Computed values

Ni2Sc2Y (Cmc21, No. 36) | r2SCAN meta-GGA | formation energy per atom -0.30 eV per atom
B4LaNb (P6/mmm, No. 191) | r2SCAN meta-GGA | formation energy per atom -0.64 eV per atom